## ScNi2Al (P4/mmm)
r²SCAN results
atomic volume: 13.6 Å³/atom

## Sr12Pd6In (Im-3)
r²SCAN results
atomic volume: 34.7 Å³/atom

## P2Se2O9 (Cc)
r²SCAN results
atomic volume: 11.9 Å³/atom

## NiZr6N3 (P21/m)
r²SCAN results
atomic volume: 15.5 Å³/atom